When Ta2V2C3 (C2/m, no. 12) is calculated with DFT (r2SCAN), the Ta 5d orbital occupancy per atom is 3.8, the V 3d orbital occupancy per atom is 3.8, the centroid of the occupied V 3d PDOS (E_F = 0) is -2.86 eV, the C 2p orbital occupancy per atom is 3.3 and the centroid of the occupied C 2p PDOS (E_F = 0) is -4.83 eV.
We ran DFT (r2SCAN) on ScMg2Zn9 (R-3m) and found that its Sc 3d orbital occupancy per atom is 2.3, its centroid of the occupied Sc 3d PDOS (E_F = 0) is -1.76 eV, its Zn 3d orbital occupancy per atom is 10 and its centroid of the occupied Zn 3d PDOS (E_F = 0) is -7.97 eV.
When Pt2InSb (P-6m2, no. 187) is calculated with DFT (r2SCAN), the Pt 5d orbital occupancy per atom is 9.0, the centroid of the occupied Pt 5d PDOS (E_F = 0) is -3.63 eV, the In 5s orbital occupancy per atom is 1.2, the centroid of the occupied In 5s PDOS (E_F = 0) is -6.00 eV, the In 5p orbital occupancy per atom is 2.0 and the centroid of the occupied In 5p PDOS (E_F = 0) is -3.70 eV.
We ran DFT (r2SCAN) on skutterudite LaRu4Sb12 and found that its La 5d orbital occupancy per atom is 2.0, its centroid of the occupied La 5d PDOS (E_F = 0) is -2.81 eV, its La 4f orbital occupancy per atom is 0.3, its centroid of the occupied La 4f PDOS (E_F = 0) is -1.01 eV, its Ru 4d orbital occupancy per atom is 7.6 and its centroid of the occupied Ru 4d PDOS (E_F = 0) is -1.86 eV.
When V5MoGe2 (P-4m2, no. 115) is calculated with DFT (r2SCAN), the V 3d orbital occupancy per atom is 4.0, the centroid of the occupied V 3d PDOS (E_F = 0) is -1.47 eV, the Mo 4d orbital occupancy per atom is 5.5, the centroid of the occupied Mo 4d PDOS (E_F = 0) is -2.29 eV, the Ge 4s orbital occupancy per atom is 1.3 and the centroid of the occupied Ge 4s PDOS (E_F = 0) is -9.59 eV.
We ran DFT (r2SCAN) on K2(H3PO4)(SeO4) (Pc, no. 7) and found that its Se 4p orbital occupancy per atom is 1.4, its occupied Se 4p band center relative to the valence band maximum is -4.80 eV, its O 2p orbital occupancy per atom is 5.0 and its occupied O 2p band center relative to the valence band maximum is -2.34 eV.
When Cu2Au2Ga (C2/c, no. 15) is calculated with DFT (r2SCAN), the Ga 4p orbital occupancy per atom is 2.7 and the centroid of the occupied Ga 4p PDOS (E_F = 0) is -4.37 eV.
When BaMgAg4In2 (R-3m) is calculated with DFT (r2SCAN), the Ba 5p orbital occupancy per atom is 6.0, the centroid of the occupied Ba 5p PDOS (E_F = 0) is -13.88 eV, the Ag 4d orbital occupancy per atom is 9.8, the centroid of the occupied Ag 4d PDOS (E_F = 0) is -5.12 eV, the In 5s orbital occupancy per atom is 1.5 and the centroid of the occupied In 5s PDOS (E_F = 0) is -5.56 eV.
We ran DFT (r2SCAN) on TbIrSi (Pnma) and found that its Tb 5d orbital occupancy per atom is 2.3, its centroid of the occupied Tb 5d PDOS (E_F = 0) is -2.88 eV, its Ir 5d orbital occupancy per atom is 8.0, its centroid of the occupied Ir 5d PDOS (E_F = 0) is -3.20 eV, its Si 3p orbital occupancy per atom is 2.8 and its centroid of the occupied Si 3p PDOS (E_F = 0) is -3.69 eV.
When LaAuBi (P6_3/mmc, no. 194) is calculated with r²SCAN+rVV10, the Bi 6s orbital occupancy per atom is 1.7, the centroid of the occupied Bi 6s PDOS (E_F = 0) is -11.37 eV, the Bi 6p orbital occupancy per atom is 3.7 and the centroid of the occupied Bi 6p PDOS (E_F = 0) is -2.76 eV.
When ThCoSi3 (I4mm, no. 107) is calculated with DFT (r2SCAN), the Th 6d orbital occupancy per atom is 2.9, the centroid of the occupied Th 6d PDOS (E_F = 0) is -3.97 eV, the Th 5f orbital occupancy per atom is 0.7, the centroid of the occupied Th 5f PDOS (E_F = 0) is -2.10 eV, the Co 3d orbital occupancy per atom is 8.0 and the centroid of the occupied Co 3d PDOS (E_F = 0) is -2.31 eV.
When RhPS (Pca2_1, no. 29) is calculated with DFT (r2SCAN), the Rh 4d orbital occupancy per atom is 8.1, the occupied Rh 4d band center relative to the valence band maximum is -2.62 eV, the P 3p orbital occupancy per atom is 3.2, the occupied P 3p band center relative to the valence band maximum is -3.75 eV, the S 3p orbital occupancy per atom is 4.4 and the occupied S 3p band center relative to the valence band maximum is -3.99 eV.